Formula  Theory  Remark  Vibrational contribution to the entropy at room temperature [k_B per atom]  Zero-point vibrational energy [meV per atom]
glassy La–Al–O (35.2 at.% La, 4.8 at.% Al and 60 at.% O)  r²SCAN+rVV10  a learned potential made the glass  3.09  52.0
a-FeNbSiB (atomic ratio Fe:Nb:Si:B = 63:7:18:12)  DFT-r2SCAN  a learned potential made the glass  3.08  46.6
glassy AsSbTeSe (atomic ratio As:Sb:Te:Se = 9:19:65:7)  r²SCAN+rVV10  a learned potential made the glass  6.00  17.7
amorphous Hf37La31Al25Ba7 oxide  r²SCAN+rVV10  a learned potential made the glass  2.59  65.6
glassy Zr–Hf–Ti–Ta–O (13.8 at.% Zr, 8.2 at.% Hf, 8.2 at.% Ti, 2.6 at.% Ta and 67.1 at.% O)  r²SCAN+rVV10  a learned potential made the glass  2.25  70.5
a-TaY  DFT-r2SCAN  a learned potential made the glass  5.29  20.4
glassy GeTeSe (atomic ratio Ge:Te:Se = 6:59:35)  r²SCAN+rVV10  a learned potential made the glass  5.82  19.7
amorphous Si63Ca37 oxynitride with 40% N  r²SCAN+rVV10  a learned potential made the glass  1.83  92.4